DFT results

| crystal | space group | system | functional | result |
|---|---|---|---|---|
| LaBiO4 | P21/c | at 600 K | r2SCAN | lattice thermal conductivity (a) 1.6 W/(m K); lattice thermal conductivity (b) 2.3 W/(m K); lattice thermal conductivity (c) 2.6 W/(m K) |
| AgCuS | Pnma | P_S center, in the growth that favours it most | r²SCAN with HSE06 band edges | formation energy with Fermi level at valence band top (charge 0) 1.73 eV; formation energy with Fermi level at valence band top (charge -1) 1.76 eV |